Computed values

Formula & Space group & Method & Remark & Result \\
\hline
Ru5Al & P-6m2 & HSE & doubtful: it includes the strain energy of another functional's geometry & ΔEf -0.14 eV atom⁻¹ \\
KTlMgBr4 & P21/m & r2SCAN+rVV10 & - & average Bader volume of K 22.0 Å3; average Bader volume of Tl 32.6 Å3; average Bader volume of Mg 6.3 Å3; average Bader volume of Br 43.0 Å3 \\